Computed values

Task: estimate the the RPA on formation and cohesion (on r²SCAN's orbitals) result for Al<sub>3</sub>Hf<sub>3</sub>C<sub>5</sub> in P6<sub>3</sub>/mmc.
Answer: E<sub>coh</sub> (RPA) 6.57 eV/atom and RPA-calculated E<sub>form</sub> -0.732 eV/atom